Computed values

crystal; symmetry; theory; result
BaMnSrTe3; Cmcm, No. 63; r²SCAN+rVV10; "size of the Sr NMR quadrupolar coupling CQ 8.08 MHz; highest pure quadrupole resonance frequency of strontium 1.28 MHz; EFG Vzz (Mn) -2.40 ×10²¹ V/m²; asymmetry parameter of the electric field gradient at Mn 0.60; size of the Mn NMR quadrupolar coupling CQ 19.1 MHz; highest pure quadrupole resonance frequency of manganese 5.40 MHz"
Be2InO6P; C2/c, No. 15; DFT (r2SCAN); "size of the In NMR quadrupolar coupling CQ 192 MHz; highest pure quadrupole resonance frequency of indium 30.0 MHz; EFG Vzz (P) -3.57 ×10²¹ V/m²; asymmetry parameter of the electric field gradient at P 0.79"
Na3Sc3TeS8; R-3m; DFT (r2SCAN); "size of the Sc NMR quadrupolar coupling CQ 2.06 MHz; highest pure quadrupole resonance frequency of scandium 0.438 MHz; EFG Vzz (Te) -4.85 ×10²¹ V/m²; asymmetry parameter of the electric field gradient at Te 0.00"
Al2GaPtSr; I4mm, No. 107; DFT (r2SCAN); "size of the Ga NMR quadrupolar coupling CQ 2.50 MHz; highest pure quadrupole resonance frequency of gallium 1.25 MHz; EFG Vzz (Al) 1.75 ×10²¹ V/m²; asymmetry parameter of the electric field gradient at Al 0.28; size of the Al NMR quadrupolar coupling CQ 6.19 MHz; highest pure quadrupole resonance frequency of aluminum 1.83 MHz"
Au6HfZr; C2/m, No. 12; DFT (r2SCAN); "size of the Zr NMR quadrupolar coupling CQ 17.2 MHz; highest pure quadrupole resonance frequency of zirconium 5.12 MHz"
Fe10HfZr; Pmmm, No. 47; DFT (r2SCAN); "size of the Zr NMR quadrupolar coupling CQ 42.8 MHz; highest pure quadrupole resonance frequency of zirconium 12.8 MHz"
Br6CuKRh; C2, No. 5; r²SCAN+U+rVV10; "size of the Cu NMR quadrupolar coupling CQ 83.3 MHz; highest pure quadrupole resonance frequency of copper 41.7 MHz; EFG Vzz (Rh) -2.11 ×10²¹ V/m²; asymmetry parameter of the electric field gradient at Rh 0.92"
potassium lutetium tungstate; C2/c, No. 15; DFT (r2SCAN); "size of the Lu NMR quadrupolar coupling CQ 1459 MHz; highest pure quadrupole resonance frequency of lutetium 313 MHz; EFG Vzz (W) 28.7 ×10²¹ V/m²; asymmetry parameter of the electric field gradient at W 0.82"